r2SCAN with HSE06 band edges predicts that a bismuth-on-palladium antisite defect (BiPd) in roterbärite (BiCuPdSe3) (growth conditions most conducive to defect formation) has a formation energy (charge -1, Fermi level at VBM) of 1.98 eV.

r²SCAN gives Sr2OPo (P4/nmm) an E_form of -2.4 eV atom⁻¹.

LDA gives Ta2NbSn3Se6 (#189) a density of states within about 0.4 eV of the Fermi energy of 0.401 states/eV per atom.

EAM (force field) predicts that Pt5PdCo2Ni4 (#44) has a VRH shear modulus G of 59.18 GPa, a VRH-averaged elastic modulus E of 162.7 GPa, an ω_max(Γ) of the simulation cell of 250.8 cm⁻¹, a Poisson's ratio (Voigt–Reuss–Hill average) of 0.375, a speed of sound (longitudinal, polycrystalline) of 4.356 km s⁻¹ and a transverse sound velocity v_t of the polycrystalline aggregate of 1.949 km s⁻¹.

r²SCAN gives the (010) face of thorium monosilicide (ThSi) (#63) (remark: on (010), next to Th, at a higher saddle than the lowest, with the bond at 1.33 Å) a transition-state (TS) energy for N2 splitting at the r2SCAN level of -0.92 eV.

PBEsol gives RbCd4P2As (#123) an atomic volume of 25 Å3/atom.

HSE06 gives the (100) surface of Ta2MoO6 (C2/m) (ending in Mo over O, from the bulk band edges) a valence band maximum below the vacuum level of 4.7 eV.

r2SCAN+rVV10 with dielectric-dependent hybrid r2SCAN band edges gives I-42d AgInS2(110) on I-42d CuInSe2(110), fit 2 (remark: not checked against measurements) a valence band offset E_v(AgInS2) − E_v(CuInSe2) of -0.77 eV and a conduction band offset E_c(AgInS2) − E_c(CuInSe2) of 0.21 eV.

r2SCAN+DMFT at 600 K with a fixed double counting predicts that Rh2FeIn (#123) (double counting: fixed, bands: r2scan, kelvin: 600) has a magnetic-ion character at the poorer band edge in DMFT, set to 0 if gapless or if a wide band determines the gap of 0.00 % and a site-averaged persistent magnetic moment μ_Fe in DMFT of 2.97 μB.

r2SCAN+rVV10 predicts that PtO2(O2) (#12) has an average on-site force constant of Pt of 691 N/m and an average on-site force constant of O of 344 N/m.

r2SCAN+U gives Nd3Ti4O12 (#62) a total mag. moment w/o 4f contribution of 0.00 μB per formula unit.

r²SCAN gives Y2WCoSi2C (#8) a centre of gravity of the occupied Si 3p states with respect to the Fermi energy of -3.39 eV, an occupation n_2p per C atom of 3.2 and a centre of gravity of the occupied C 2p states with respect to the Fermi energy of -3.94 eV.

BSE on r2SCAN predicts that ScIn3S6 (#141) (element: S) has an energy of the first S K-edge peak below the conduction band minimum (BSE) of -1.7 eV and a S K-edge linear dichroism of 0.12 Mb.

r2SCAN with HSE06 band edges predicts that Au on La's site in hexagonal La2O3 (P-3m1) (remark: further charges may be stable) has a zero-phonon line (ZPL) for hole capture at q = -1 of 2.73 eV, a lattice reorganization energy λ (h⁺ capture, initial q = -1) of 1.54 eV, an avg. phonon energy (h⁺ capture at q = -1) of 37 meV, a lower-bound estimate of the Huang–Rhys parameter S for hole trapping in charge state -1 of 41.6, a classical barrier for nonradiative hole capture in charge state -1 of 0.23 eV and a luminescence band maximum for radiative capture of a hole by the defect with charge -1 of 1.18 eV.

r²SCAN predicts that titanium monoantimonide (TiSb) (#198) has a mean atoms-in-molecules (AIM) basin volume for Ti of 12.2 Å³ and a mean atoms-in-molecules (AIM) basin volume for Sb of 27.0 Å³.

r²SCAN gives KNa3RuO5 (#12) an unsigned quadrupole coupling constant (QCC) of Ru of 324 MHz and a highest-frequency Ru NQR line of 97.0 MHz.

PBEsol gives W2CuPt (P4/mmm) an atomic volume of 14 Å3/atom.

r²SCAN predicts that Mg2Zr2Zn15 (R-3m) has a real permittivity ε′ at 633 nm of 5.2 and an imaginary part of the relative permittivity at 633 nm of 28.

r²SCAN predicts that Eu7Cl2F12 (#174) (at T = 300 K) has an upper cut-off frequency enclosing 50% of the integrated spectral thermal conductivity κ(ω) of 32 cm⁻¹ and an upper cut-off frequency enclosing 90% of the integrated spectral thermal conductivity κ(ω) of 101 cm⁻¹.

r2SCAN+rVV10 gives PbIn2PaCl8 (#10) an electric field gradient V_zz at Pb of -23.8 ×10²¹ V/m², an EFG asymmetry (Pb) of 0.66, an electric field gradient V_zz at In of 7.79 ×10²¹ V/m², an EFG asymmetry (In) of 0.25, an unsigned quadrupole coupling constant (QCC) of In of 145 MHz and a highest-frequency In NQR line of 24.1 MHz.

r2SCAN+U gives V3O5F (#31) an atomic volume of 10 Å3/atom.

PET-OMat-S (machine-learned potential) gives CoAl3 (P63/mmc) a frequency of the lowest Γ-point optical mode (negative values denote imaginary frequencies) of 115.3 cm⁻¹.

r2SCAN+SOC gives MgAu2O4 (#88) an intrinsic Seebeck coefficient at 900 K of 692 uV/K.

HSE06 predicts that FePd2Cu (#123) (uniaxially strained by -1.5% along [001]) has a calculated electronic band gap of 0.0 eV.